Calculations on CsNa4CuO2Se (space group P4/mmm) with PBEsol yield a bulk modulus B of 32 GPa.
Calculations on SrIrGa2 (space group P63/mmc) with r²SCAN yield a bulk modulus B of 78 GPa.
Calculations on AuInSTe (space group R3m, no. 160) with HSE06 yield a bulk modulus B of 23 GPa.
Calculations on TiNiCu2 (space group P4/nmm) with r²SCAN yield a bulk modulus B of 167 GPa.
With r²SCAN, we obtain for V2SiO7 (space group Pa-3, no. 205) a bulk modulus B of 70 GPa.
Calculations on CaCoIn5 (space group P4/mmm, no. 123) with r²SCAN yield a bulk modulus B of 57 GPa.
With r²SCAN, we obtain for yttrium pentaphosphate (YP5O14) (space group Pnma, no. 62) a bulk modulus B of 72 GPa.
Calculations on La2TiO5 (space group P21/c, no. 14) with PBEsol yield a bulk modulus B of 110 GPa.
Calculations on ZnInF6 (space group R-3, no. 148) with PBEsol yield a bulk modulus B of 17 GPa.
With HSE06, we obtain for CaNiSi2 (space group P63/mmc) a bulk modulus B of 87 GPa.
With r²SCAN, we obtain for potassium lutetium double phosphate (K3Lu(PO4)2) (space group P21/m, no. 11) a bulk modulus B of 51 GPa.
Calculations on LaMgRh4 (space group F-43m, no. 216) with r²SCAN yield a bulk modulus B of 151 GPa.
Calculations on TaNbSe4 (space group P-6m2, no. 187) with r²SCAN+rVV10 yield a bulk modulus B of 45 GPa.
With PET-OMat-S (machine-learned potential), we obtain for K3MgCdBiO6 (space group C2, no. 5) a bulk modulus B of 75 GPa.
Calculations on PaAs (space group Fm-3m) with r²SCAN yield a bulk modulus B of 123 GPa.
With vdW-DF2, we obtain for TiFeCoIn (space group F-43m, no. 216) a bulk modulus B of 144 GPa.
Calculations on Zr(BH4)4 (space group P-43m) with r²SCAN+rVV10 yield a bulk modulus B of 8 GPa.
With r²SCAN, we obtain for TiNi9Ge2 (space group P4/mmm, no. 123) a bulk modulus B of 214 GPa.
With r²SCAN, we obtain for MnAgAuZn (space group F-43m, no. 216) a bulk modulus B of 115 GPa.
Calculations on ScNb2Ru3 (space group P4/mmm) with r²SCAN yield a bulk modulus B of 208 GPa.
Calculations on Pt2Cu2Al (space group R-3m, no. 166) with PET-OMat-S (machine-learned potential) yield a bulk modulus B of 169 GPa.
Calculations on LuOs2Al10 (space group Cmcm) with r²SCAN yield a bulk modulus B of 132 GPa.
Calculations on Se2S (space group P21/c, no. 14) with r²SCAN yield a bulk modulus B of 12 GPa.
With r²SCAN, we obtain for BaAg8S5 (space group P21/m, no. 11) a bulk modulus B of 52 GPa.